Simulation summary

Compound; Symmetry; Theory; Result
La2AgAl3Ge4; P-4m2; DFT-r2SCAN; "per-atom electron population of the occupied Al(3p) states 1.9; centre of gravity of the occupied Al 3p states with respect to the Fermi energy -4.68 eV; per-atom electron population of the occupied Ge(4s) states 1.3; centre of gravity of the occupied Ge 4s states with respect to the Fermi energy -8.96 eV; per-atom electron population of the occupied Ge(4p) states 3.0; centre of gravity of the occupied Ge 4p states with respect to the Fermi energy -3.42 eV"
LiTl2AcCl6; P21/c; r2SCAN+rVV10; "per-atom electron population of the occupied Cl(3p) states 5.5; VBM-referenced center of mass of the occupied Cl 3p partial DOS -1.57 eV"
CeCuOS; P4/nmm; DFT-r2SCAN; "per-atom electron population of the occupied Ce(5d) states 1.3; VBM-referenced center of mass of the occupied Ce 5d partial DOS -5.33 eV; per-atom electron population of the occupied Ce(4f) states 1.2; VBM-referenced center of mass of the occupied Ce 4f partial DOS -0.67 eV; per-atom electron population of the occupied Cu(3d) states 9.8; VBM-referenced center of mass of the occupied Cu 3d partial DOS -3.40 eV"
InV2O6; C2; r2SCAN+U; "per-atom electron population of the occupied In(5s) states 0.5; VBM-referenced center of mass of the occupied In 5s partial DOS -6.54 eV; per-atom electron population of the occupied In(5p) states 0.6; VBM-referenced center of mass of the occupied In 5p partial DOS -5.13 eV; per-atom electron population of the occupied V(3d) states 2.8; VBM-referenced center of mass of the occupied V 3d partial DOS -4.37 eV"
Gd2SnH2; I4/mmm; DFT-r2SCAN; "per-atom electron population of the occupied Sn(5p) states 2.9; centre of gravity of the occupied Sn 5p states with respect to the Fermi energy -1.99 eV; per-atom electron population of the occupied H(1s) states 1.1; centre of gravity of the occupied H 1s states with respect to the Fermi energy -5.48 eV"
LiGeTaO5; P21/c; DFT-r2SCAN; "per-atom electron population of the occupied Ge(4s) states 0.5; VBM-referenced center of mass of the occupied Ge 4s partial DOS -7.21 eV; per-atom electron population of the occupied Ge(4p) states 0.9; VBM-referenced center of mass of the occupied Ge 4p partial DOS -4.06 eV; per-atom electron population of the occupied Ta(5d) states 2.3; VBM-referenced center of mass of the occupied Ta 5d partial DOS -3.63 eV"
Sc6Al2ON; Fm-3m; DFT-r2SCAN; "per-atom electron population of the occupied N(2p) states 4.2; centre of gravity of the occupied N 2p states with respect to the Fermi energy -4.73 eV"
Sr3ZnO; Pm-3m; r2SCAN+rVV10; "per-atom electron population of the occupied Zn(3d) states 10; centre of gravity of the occupied Zn 3d states with respect to the Fermi energy -6.90 eV; per-atom electron population of the occupied O(2p) states 5.4; centre of gravity of the occupied O 2p states with respect to the Fermi energy -4.49 eV"